Simulation summary

Al2VCl8 [C2/c] by r²SCAN+U+rVV10 (remark: without LO-TO splitting) => highest optical phonon frequency at Γ 548 cm⁻¹
bismuth(III) arsenate (BiAsO4) [P21/c], O vacancy, site 4e at 0.36 0.6 0.03 by r²SCAN with HSE06 band edges => E_ZPL (electron capture, initial charge +2) 2.49 eV, relaxation energy E_rel (electron capture, initial charge +2) 2.17 eV
PuUK2S6 [P21/c] by r²SCAN+rVV10 => abs(m_spin) on Pu (SOC) 3.73 μ_B, total spin magnetization with SOC 3.82 μB per formula unit
Bi3Ga4Sb [I-42m] by Meep, on r²SCAN => wire-grid PER at 365 nm 52.5 dB, wire grid polarizer transmission (365 nm) 59 %
CaBa2Na3P2Sb [Amm2] by DFT-HSE06 (remark: doubtful: it includes the strain energy of another functional's geometry) => enthalpy of mixing ΔH_mix from the P-62m end members Na3Ba3P2Sb and Na3Ca3P2Sb 7.366 meV atom⁻¹
Ir2RuSr6O12 [C2/m] by DFT-r2SCAN => volume per atom 13.8 A^3/atom
SnBa3S4 [Pmm2] by DFT-HSE06 => computed Eg (direct) 1.372 eV
SrAg2Rb2Br6 [C2/m] by DFT-HSE06 => computed band gap 3.78 eV
columbite cobalt niobate by r²SCAN+U => effective density of states in the valence band at room temperature 1e+20 cm^-3, separation of the two highest valence bands in the VBM spin channel 0.00 eV, energy distance to the opposite-spin VBM 0.27 eV
cobalt phosphosulfide (CoPS) [Pmn21] by DFT-r2SCAN => shear modulus of elasticity 127 GPa, Young's modulus E 300 GPa, Poisson's ratio 0.18, calculated density 5.02 g cm⁻³, K 158 GPa, universal anisotropy index A^U 0.34; vs experiment: CoPS (pyrite-type derivative, tetragonal): density = 5.08 g/cm³ (298 K, X-ray density)
CuSr2S3O12 [P21/c] by a learned potential, on a structure that the potential relaxed and DFT didn't => mean atomic volume of the structure optimised with a machine-learned potential and not with DFT 12.85 A^3/atom, E_f (MLIP energy and geometry, not DFT-relaxed) -2.107 eV per atom, MLIP energy above competing phases (MLIP-relaxed structure, no DFT relaxation) 44 meV atom⁻¹
SnGaBiO5 [C2/c] by DFT-r2SCAN => hole mass along an axis tilted 16° from [101] 0.93 m_0, mh* (∥ b) 1.9 m_0, hole mass along an axis tilted 11° from [10−1] 13 m_0
CuSc2La [P4/mmm] by DFT-r2SCAN => absolute value of eQV_zz/h at the scandium nucleus 1.46 MHz, highest NQR transition frequency for Sc 0.314 MHz, Cu-site Vzz 0.54 ×10²¹ V/m², asymmetry parameter η of the Cu EFG tensor 0.00, absolute value of eQV_zz/h at the copper nucleus 2.89 MHz, highest NQR transition frequency for Cu 1.45 MHz
Al3Ni2La2 [C2/m] by DFT-r2SCAN => La-site Vzz -21.6 ×10²¹ V/m², asymmetry parameter η of the La EFG tensor 0.94, absolute value of eQV_zz/h at the lanthanum nucleus 107 MHz, highest NQR transition frequency for La 20.9 MHz, Ni-site Vzz 2.31 ×10²¹ V/m², asymmetry parameter η of the Ni EFG tensor 0.20
Zn2CdTe3 [Cc] by HSE06+SOC => conductivity-to-relaxation-time ratio (undoped, most conductive direction, 900 K) 9.2e-05 ×10¹⁸ per Ω m s, undoped electrical conductivity over relaxation time along the second principal axis at 900 K 9.1e-05 ×10¹⁸ per Ω m s, smallest principal value of intrinsic σ/τ at 900 K 9e-05 ×10¹⁸ per Ω m s
Ir3ScSi7 (11-23) surface [R-3c], top layer Si, then Sc and, on the other side, top layer Si, then 2 Si by DFT-r2SCAN => average surface energy of the two slab faces 1.60 J/m2, half the trace of the mean surface stress tensor (tensile positive) 2.5 N/m
WMoHfN3 [Imm2], at 2.5 GPa by DFT-PBEsol => volume per atom 10.9 A^3/atom
In2ZnTeS3 [P1] by r²SCAN and r²SCAN+rVV10 => high-frequency dielectric constant 6.42, lattice contribution to the static dielectric constant 3.46, index of refraction 2.53, birefringence magnitude 0.043, electronic zero-frequency reflectivity R(0) 0.188, electronic contribution to the polarizability 28.1 Å³ per formula unit
BiSnSc4N [Cmcm] by DFT-r2SCAN => log-log slope of magnetic moment versus volume 0.50, K 86.0 GPa
Au5Zr [C2/m] by DFT-r2SCAN => interband imaginary permittivity ε″ at 3 eV 18, interband imaginary permittivity ε″ at 5 eV 8.1
AlMgAgCl6 [P-31c] by DFT-r2SCAN => Ag-site Vzz -1.50 ×10²¹ V/m², asymmetry parameter η of the Ag EFG tensor 0.00, Mg-site Vzz 0.27 ×10²¹ V/m², asymmetry parameter η of the Mg EFG tensor 0.00, absolute value of eQV_zz/h at the magnesium nucleus 1.30 MHz, highest NQR transition frequency for Mg 0.391 MHz
GaNi9Sr2 [Cmmm] by DFT-r2SCAN => μ0M 0.21 T, spin polarization P at the Fermi energy -56 %
Ag2Mn [P4/nmm], on the lattice of TiAg2 by optB88-vdW => net magnetic moment μ 1.17 Bohr magnetons per atom
ThCr2Si2-type Ni2BaAs2 by DFT (LDA) => density of electronic states g(E) within roughly 0.2 eV on either side of the Fermi level 0.752 states/eV per atom
Al4Cu3W [Cmmm] by DFT-HSE06 => lowest zone-center optical phonon frequency (negative if imaginary) 96.18 cm⁻¹
V3Si/Ga2AsP(001) by r²SCAN with HSE06 band edges (remark: this method failed a lab check: a barrier's change between two contacts on one III–V crystal; this method failed a lab check: a barrier's change between two nitrides or other such compounds on Si or Ge) => n-type Schottky barrier height 1.12 eV, p-type Schottky barrier height 0.689 eV
Sn3Fe2Ti3 [P-62m] by DFT-r2SCAN => N(EF) 0.35 per eV per atom
WTaN2 [P-6m2], -2.4% biaxial strain in the (0001) plane by DFT-r2SCAN => volume per atom 10.2 A^3/atom
Mo5Ta6Si [Immm] by DFT-r2SCAN => Ta 5d projected DOS at the Fermi level (states/eV per Ta atom) 0.37, Mo 4d projected DOS at the Fermi level (states/eV per Mo atom) 0.47, Si 3p projected DOS at the Fermi level (states/eV per Si atom) 0.23
ZnCu2GeTe2S2 [C2] by HSE06 with spin-orbit coupling where it matters, over all directions => average electron effective mass 0.23 m_0
Ca3Pt7Cu2 [R-3m] by DFT-r2SCAN => DOS at the Fermi level (SOC included) 0.54 per eV per atom, cohesion energy calculated with SO coupling 4.95 eV per atom
IrSbS [Pca21] by DFT-r2SCAN => per cent change in a-axis length for a unit-cell volume change of 1 per cent 0.34, percent change in lattice parameter b per 1% change in volume 0.32, per cent change in c-axis length for a unit-cell volume change of 1 per cent 0.34